Calculated properties

| Compound | Symmetry | Method | Remark | Result |
|---|---|---|---|---|
| tetragonal Au$_2$GePbSe$_4$ | I-4, no. 82 | PET-OMat-S (machine-learned potential) | - | volume of the conventional unit cell (16 atoms) 465.6 Å³ |
| KLi2As | R3m | r2SCAN | - | volume of the conventional unit cell (hexagonal axes) 303.9 Å³; number of atoms in the cell 12 |
| hexagonal AsGa$_2$Pd$_6$ | P-62m, no. 189 | r2SCAN | - | volume of the conventional unit cell 135.5 Å³; number of formula units Z 1 |
| monazite-type O$_4$PY | - | r2SCAN | - | volume of the conventional unit cell (Z = 4) 272.2 Å³ |
| tetragonal ordered SrTi$_{0.5}$Zr$_{0.5}$O$_3$ | P4/mmm, no. 123 | PBEsol | - | volume of the conventional unit cell 129.7 Å³; number of atoms in the cell 10 |
| Ba2BiFeS5 | Pnma | HSE06+D3 | - | volume of the conventional unit cell (Z = 4) 911.9 Å³ |
| monoclinic ordered Mg$_{0.5}$Zn$_{0.25}$Cd$_{0.25}$Te$_{0.125}$S$_{0.125}$Se$_{0.75}$ | Cm, no. 8 | r2SCAN | - | volume of the conventional unit cell (32 atoms) 840.1 Å³ |
| sphalerite SeZn | - | r2SCAN | - | volume of the conventional unit cell (8 atoms) 181.9 Å³; volume per atom 22.74 Å³ |
| trigonal Hg$_4$STe$_3$ | P3m1, no. 156 | PET-OMat-S (machine-learned potential) | - | volume of the conventional unit cell 275.3 Å³; number of formula units Z 1; volume per atom 34.41 Å³ |
| InAl4PAs4 | R3m | MS2 | - | volume of the conventional unit cell (hexagonal axes, 30 atoms) 700.6 Å³ |
| Ta2PtAl3 | R-3m | EAM (force field) | doubtful: it relaxed to a cell whose proportions differ from the given one's by over 8% | volume of the conventional unit cell (hexagonal axes) 303.8 Å³; number of atoms in the cell 18 |
| trigonal GeLa$_3$Te$_2$ | P-3m1, no. 164 | PET-OMAD-S (machine-learned potential) | - | volume of the conventional unit cell (Z = 1) 192.4 Å³; volume per atom 32.07 Å³ |
| monoclinic Cu$_2$Ni$_3$W | C2/m, no. 12 | r2SCAN | - | volume of the conventional unit cell 1111 Å³; number of formula units Z 16 |
| TiFe2Ga | Fm-3m | r2SCAN | - | volume of the conventional unit cell (16 atoms) 193.7 Å³ |
| orthorhombic CoCrCuS$_4$ | P222, no. 16 | BEEF-vdW | - | volume of the conventional unit cell (Z = 1) 155.1 Å³ |
| orthorhombic Ag$_3$Al$_2$InY$_6$ | Immm, no. 71 | PBEsol | - | volume of the conventional unit cell 569.4 Å³; number of atoms in the cell 24 |
| trigonal O$_9$Ta$_2$V$_4$ | P-3c1, no. 165 | r2SCAN | - | volume of the conventional unit cell 328.8 Å³; number of formula units Z 2 |
| B1 InN | - | r2SCAN | - | volume of the conventional unit cell 101.4 Å³; number of atoms in the cell 8 |
| cubic CsPbF3 | Pm-3m | PBE | - | volume of the conventional unit cell 118.1 Å³; number of formula units Z 1 |
| rhombohedral InMg$_2$O$_6$Sb | R3, no. 146 | r2SCAN | - | volume of the conventional unit cell (hexagonal axes) 335.8 Å³; number of formula units Z 3 |
| Mg16TiGe7Si8N32 | Cm | r2SCANh | - | volume of the conventional unit cell 1418 Å³; number of formula units Z 2 |
| tetragonal Br$_5$CsPb$_2$ | - | r2SCAN+D3 | - | volume of the conventional unit cell 1087 Å³; number of atoms in the cell 32; volume per atom 33.97 Å³ |
| rhombohedral CdMgTe$_4$Zn$_2$ | R3m, no. 160 | PBEsol | - | volume of the conventional unit cell (hexagonal axes) 737.9 Å³; number of formula units Z 3 |
| trigonal ordered Cd$_{0.5}$Zn$_{0.5}$O | P3m1, no. 156 | PBE | - | volume of the conventional unit cell 58.25 Å³; number of atoms in the cell 4 |